Calculated properties

RePd2PtO6 (Cmmm)
functional: PBEsol
unit cell volume: 223.7 Å³
number of atoms in the cell: 20

Sc$_3$PtAu$_2$ intermetallic (No. 164)
functional: PBEsol
unit cell volume (Z = 1): 110.2 Å³